Calculations on Al3MoY2 in R-3m, #166 with GGA-PBEsol yield a unit cell volume (hexagonal axes) of 353.1 Å³ and a number of atoms in the cell of 18.
With revPBE+D3, we obtain for barium chromate(V) in R-3m, #166 a unit cell volume (hexagonal axes) of 617.4 Å³ and a number of formula units Z of 3.
With HSE06, we obtain for VCu3 in P4/mmm a unit cell volume (Z = 1) of 48.67 Å³.
Calculations on HgAg4 in Immm, #71 with PET-MAD-S 1.6 (machine-learned potential) yield a volume of the unit cell (Z = 2) of 182.7 Å³.
With r²SCAN, we obtain for HfTiZn4Al6 in I-42m a unit cell volume of 402.2 Å³ and a number of atoms in the cell of 24.
Calculations on InZr2C MAX phase with r²SCAN yield a conventional cell volume (8 atoms) of 147.3 Å³.
Calculations on GaAlIn2Te4 in I-42m, #121 with r²SCAN yield a unit cell volume of 497.9 Å³ and a number of atoms in the cell of 16.
With r²SCAN, we obtain for Si8Ge3C3Sn2 in P3m1 a unit cell volume of 295.5 Å³, a number of atoms in the cell of 16 and a volume per atom of 18.47 Å³.
Calculations on K2SCl4IBr in I4, #79 with PET-OMAD-S (machine-learned potential) yield a volume of the unit cell of 504.6 Å³ and a number of atoms in the cell of 18.
Calculations on SnIn2Ag5 in I4/mmm, #139 with PET-OMat-S (machine-learned potential) yield a volume of the unit cell of 329.3 Å³, a number of formula units Z of 2 and a volume per atom of 20.58 Å³.
With r²SCAN, we obtain for MoSi2-type Al2Fe in I4/mmm, #139 a unit cell volume (6 atoms) of 74.54 Å³.
Calculations on CuLiS in F-43m, #216 with r²SCAN yield a volume of the conventional unit cell (Z = 4) of 168.8 Å³.
Calculations on Cu3In3SiSe8 in P-4 with r²SCAN yield a unit cell volume (Z = 1) of 371.2 Å³.
Calculations on Sn2Ir in Fm-3m, #225 with LDA yield a conventional cell volume of 248.9 Å³ and a number of formula units Z of 4.
Calculations on Sn2SrBaSe4 in P2/m, #10 with GGA-PBEsol yield a conventional cell volume of 238.1 Å³ and a number of atoms in the cell of 8.
With rev-vdW-DF2, we obtain for GaIn4AlSe6 in Cm, #8 a volume of the unit cell of 677.2 Å³ and a number of atoms in the cell of 24.